Calculated properties

compound & space group & theory & calculated onset–gap separation (E$_{onset}$ − E$_{gap}$) [eV] & direct-transition absorption onset at α = 10 × 10⁴ cm⁻¹ [eV] & direct optical absorption coefficient α at λ = 589 nm [per μm] & theoretical maximum power conversion efficiency of a 0.5 μm thick solar cell from direct absorption [%] \\
\hline
Tl$_2$NpBr$_6$ & P-31m, #162 & r2SCAN+rVV10 shifted to the HSE06 gap & 0.44 & 3.64 & 0.00 & 7.0 \\